Calculated properties

We ran PBEsol on LaY3P4 (Pm-3m) and found that its unit-cell volume is 185.7 Å³, its number of formula units Z is 1 and its volume per atom is 23.21 Å³.
We ran r²SCAN+rVV10 on Li2FeCl4 (Cmmm) and found that its unit-cell volume is 260.3 Å³ and its number of formula units Z is 2.
When Sc6P3TeSe2 (C2/m) is calculated with HSE06, the unit-cell volume (Z = 2) is 484.4 Å³.
We ran HSE06+D3 on C4H10F4GeS2 (P21/c) and found that its unit-cell volume is 856.6 Å³ and its number of atoms in the cell is 84.
We ran LDA on CoAg (R-3m) and found that its unit-cell volume (hexagonal axes, 6 atoms) is 79.20 Å³ and its volume per atom is 13.20 Å³.
When Mn3Cu2Ag3 (Immm) is calculated with PBEsol, the unit-cell volume is 230.7 Å³, the number of atoms in the cell is 16 and the volume per atom is 14.42 Å³.
We ran HSE06+D3 on KAsSe2 (Cc) and found that its unit-cell volume is 912.6 Å³ and its number of atoms in the cell is 32.
When Y3Co2Sn3 (C2/m) is calculated with r²SCAN, the unit-cell volume is 356.2 Å³, the number of formula units Z is 2 and the volume per atom is 22.27 Å³.